Computed values

AgNb14O36 in Immm
functional: r2SCAN
energy above hull (E_hull): 19 meV atom⁻¹
crystal binding energy relative to isolated atoms: 6.59 eV atom⁻¹
DOS(EF): 0.07 per eV per atom
Sommerfeld constant without mass enhancement: 8.2 mJ/(mol K²)
ρ_calc: 4.58 g/cm^3

CsIrV2O8 in P-3
functional: r2SCAN
energy above hull (E_hull): 54 meV atom⁻¹
crystal binding energy relative to isolated atoms: 5.31 eV atom⁻¹
DOS(EF): 0.14 per eV per atom
Sommerfeld constant without mass enhancement: 3.8 mJ/(mol K²)
ρ_calc: 4.37 g/cm^3
spin-orbit-corrected formation energy per atom: -2.006 eV atom⁻¹

B19 WIr
functional: r2SCAN
Cv(50 K): 14.4 J/(mol K)
Cv(100 K): 34.4 J/(mol K)
Cv(200 K): 45.2 J/(mol K)
Cv(298 K): 47.8 J/(mol K)
Cv(600 K): 49.4 J/(mol K)
Cv(1000 K): 49.6 J/(mol K)

Ti6GaSb in Pm-3
functional: PBEsol+DMFT
Sommerfeld coefficient γ: 35.936 mJ/(mol K²)

CaCo2Si2, film with its surfaces parallel to the (100) planes, about 10 Å thick, with Zn for the outermost Co
functional: PBEsol+DMFT
Sommerfeld coefficient γ: 9.160 mJ/(mol K²)

YNp5P6 in C2/m
functional: r2SCAN
energy above hull (E_hull): 0.0 meV atom⁻¹
crystal binding energy relative to isolated atoms: 5.46 eV atom⁻¹
DOS(EF): 0.23 per eV per atom
Sommerfeld constant without mass enhancement: 6.5 mJ/(mol K²)
ρ_calc: 8.48 g/cm^3
spin-orbit-corrected formation energy per atom: -1.570 eV atom⁻¹

Ca4Au3Sn in Pmm2
functional: r2SCAN
energy above hull (E_hull): 38 meV atom⁻¹
crystal binding energy relative to isolated atoms: 3.53 eV atom⁻¹
DOS(EF): 0.49 per eV per atom
Sommerfeld constant without mass enhancement: 9.12 mJ/(mol K²)
ρ_calc: 6.88 g/cm^3
spin-orbit-corrected formation energy per atom: -0.797 eV atom⁻¹

non-crystalline W-N-Zr (39 at.% N and 5 at.% Zr, balance W)
functional: r2SCAN
remark: a learned potential made the glass
Fermi-level density of states: 0.38 per eV per atom
γ_bare: 1.09 ×10⁻⁴ k_B/K per atom

Ag4Au in C2/m
functional: r2SCAN
energy above hull (E_hull): 8 meV atom⁻¹
crystal binding energy relative to isolated atoms: 3.02 eV atom⁻¹
DOS(EF): 0.25 per eV per atom
Sommerfeld constant without mass enhancement: 2.90 mJ/(mol K²)
ρ_calc: 12.05 g/cm^3
spin-orbit-corrected formation energy per atom: -0.039 eV atom⁻¹

Y2Ge in P-62m
functional: r2SCAN
energy above hull (E_hull): 38 meV atom⁻¹
crystal binding energy relative to isolated atoms: 4.83 eV atom⁻¹
DOS(EF): 0.32 per eV per atom
Sommerfeld constant without mass enhancement: 2.28 mJ/(mol K²)
ρ_calc: 5.36 g/cm^3

Pt2Cu3 in R-3m
functional: r2SCAN
energy above hull (E_hull): 33 meV atom⁻¹
crystal binding energy relative to isolated atoms: 4.75 eV atom⁻¹
DOS(EF): 0.36 per eV per atom
Sommerfeld constant without mass enhancement: 4.30 mJ/(mol K²)
ρ_calc: 14.55 g/cm^3
spin-orbit-corrected formation energy per atom: -0.133 eV atom⁻¹

CoIrZnGa in F-43m
functional: r2SCAN
energy above hull (E_hull): 37 meV atom⁻¹
crystal binding energy relative to isolated atoms: 4.32 eV atom⁻¹
DOS(EF): 0.23 per eV per atom
Sommerfeld constant without mass enhancement: 2.12 mJ/(mol K²)
ρ_calc: 12.37 g/cm^3
spin-orbit-corrected formation energy per atom: -0.264 eV atom⁻¹

tetragonal Mn2NiGa in I-4m2
functional: r2SCAN
energy above hull (E_hull): 26 meV atom⁻¹
crystal binding energy relative to isolated atoms: 3.75 eV atom⁻¹
DOS(EF): 0.64 per eV per atom
Sommerfeld constant without mass enhancement: 6.04 mJ/(mol K²)
ρ_calc: 7.72 g/cm^3

LaRhCuSi2 in I-4m2
functional: r2SCAN
energy above hull (E_hull): 76 meV atom⁻¹
crystal binding energy relative to isolated atoms: 5.32 eV atom⁻¹
DOS(EF): 0.65 per eV per atom
Sommerfeld constant without mass enhancement: 7.65 mJ/(mol K²)
ρ_calc: 6.91 g/cm^3

W3Mo4 in Fmm2, +1.6% uniaxial strain along [001]
functional: PBEsol+DMFT
Sommerfeld coefficient γ: 9.807 mJ/(mol K²)

Rh2Au3 in I4/mmm
functional: PBEsol+DMFT
Sommerfeld coefficient γ: 28.330 mJ/(mol K²)

Ir4PtGa5 in P4/mmm
functional: r2SCAN
energy above hull (E_hull): 43 meV atom⁻¹
crystal binding energy relative to isolated atoms: 5.29 eV atom⁻¹
DOS(EF): 0.22 per eV per atom
Sommerfeld constant without mass enhancement: 5.2 mJ/(mol K²)
ρ_calc: 15.48 g/cm^3
spin-orbit-corrected formation energy per atom: -0.421 eV atom⁻¹

NbIr in P4/mmm
functional: PBEsol+DMFT
Sommerfeld coefficient γ: 3.970 mJ/(mol K²)

FeCr2IrO8 in Cmmm
functional: r2SCAN+U
energy above hull (E_hull): 40 meV atom⁻¹
DOS(EF): 0.43 per eV per atom
Sommerfeld constant without mass enhancement: 12.2 mJ/(mol K²)
ρ_calc: 6.62 g/cm^3
spin-orbit-corrected formation energy per atom: -1.648 eV atom⁻¹

NiHf2N2 in I4/mmm
functional: r2SCAN
energy above hull (E_hull): 0.0 meV atom⁻¹
crystal binding energy relative to isolated atoms: 6.95 eV atom⁻¹
DOS(EF): 0.33 per eV per atom
Sommerfeld constant without mass enhancement: 3.90 mJ/(mol K²)
ρ_calc: 12.62 g/cm^3
spin-orbit-corrected formation energy per atom: -1.556 eV atom⁻¹

W2MoCo3 in Pmm2, at 1.5 GPa
functional: PBEsol+DMFT
Sommerfeld coefficient γ: 20.238 mJ/(mol K²)

TiTaV2Ge2 in P4mm
functional: PBEsol+DMFT
Sommerfeld coefficient γ: 7.932 mJ/(mol K²)

NiSn in which zinc replaces 5 of 10 nickel atoms
functional: r2SCAN
volume change relative to the constituent elements: -5.10 %
heat of formation (ΔH_form): -0.179 eV/atom
signed distance to the convex hull of competing phases (negative if stable): -0.013 eV/atom

CH4I in Ama2
functional: r2SCAN+rVV10
energy above hull (E_hull): 56 meV atom⁻¹
crystal binding energy relative to isolated atoms: 3.24 eV atom⁻¹
DOS(EF): 0.09 per eV per atom
Sommerfeld constant without mass enhancement: 1.32 mJ/(mol K²)
ρ_calc: 3.04 g/cm^3
spin-orbit-corrected formation energy per atom: -0.162 eV atom⁻¹